First-principles data

According to isotropic Eliashberg theory in r2SCAN, tetragonal Pt₄Zn₅Ge₃ in P4̄2m, No. 111 has an isotropic Eliashberg Tc (r2SCAN) of 3.4 K.